First-principles data

| Compound | Space group | Method | Result |
|---|---|---|---|
| Al₄P₃N | P4̄3m, No. 215 | PET-OMAD-S (machine-learned potential) | unit cell volume (8 atoms) 139.1 Å³ |
| Zr₄AgSnC₂ | P6̄m2, No. 187 | r²SCAN+D3(BJ)+SOC | unit cell volume (8 atoms) 139.8 Å³ |
| PtCo₃Al₄ | Im3̄m, No. 229 | GGA-PBEsol | unit cell volume 194.4 Å³; number of atoms in the cell 16 |
| Fe₂ScF₉ | P3̄m1, No. 164 | r²SCAN+U | unit cell volume 180.0 Å³; number of formula units Z 1 |
| BaRh2Zn | R3m | r²SCAN+SOC | unit cell volume (hexagonal axes, Z = 3) 278.9 Å³; volume per atom 23.24 Å³ |
| YAlN₂ | P6̄m2, No. 187 | LDA | unit cell volume (4 atoms) 54.03 Å³ |
| Pb₃Sn₂ZnSe₆ | P4mm, No. 99 | PET-MAD-S 1.6 (machine-learned potential) | unit cell volume 330.9 Å³; number of atoms in the cell 12 |
| Ge₃TiO₈ | C2/m, No. 12 | GGA-PBEsol | unit cell volume 232.3 Å³; number of formula units Z 2 |
| rhombohedral tungsten disulphide | - | LDA | unit cell volume (hexagonal axes) 153.6 Å³; number of atoms in the cell 9 |
| B1 cesium chloride | - | LDA | unit cell volume (Z = 4) 304.4 Å³ |
| Li2GeSe3 | Imm2 | r²SCAN | unit cell volume 283.0 Å³; number of atoms in the cell 12 |
| ordered Mg₀.₅Cd₀.₅Te | Amm2, No. 38 | rev-vdW-DF2 | unit cell volume 555.8 Å³; number of atoms in the cell 16 |
| Hf₄TeSe₃H₄I₄ | R3m, No. 160 | MACE-MPA-0+D3(BJ) (machine-learned potential) | unit cell volume (hexagonal axes) 1016 Å³; number of formula units Z 3 |
| Hf₁₀Ge₄Si₈SbTe | Pmmn, No. 59 | r²SCAN | unit cell volume (Z = 2) 874.6 Å³ |
| Ta₁₂IrRh₃ | Fm3̄, No. 202 | PET-OMat-S (machine-learned potential) | unit cell volume 1103 Å³; number of formula units Z 4; volume per atom 17.24 Å³ |
| CsYCdBr₆ | P312, No. 149 | r²SCAN+SOC | unit cell volume (9 atoms) 369.8 Å³ |